Simulation summary

Compound; Symmetry; Functional; Remark; Total energy with respect to the I41md-ordered phase [meV atom⁻¹]
CGeSn; Imma, orthorhombic; r²SCAN+SOC; doubtful: it includes the strain energy of another functional's geometry; -194.3